First-principles data

Calculations on ordered Ge$_{0.5}$Sn$_{0.5}$S$_{0.5}$Se$_{0.5}$ [R3m] with r2SCAN (remark: doubtful: it relaxed to a cell whose proportions differ from the given one's by over 8%) yield a cell volume V (hexagonal axes) of 297.3 Å³ and a number of atoms in the cell of 12.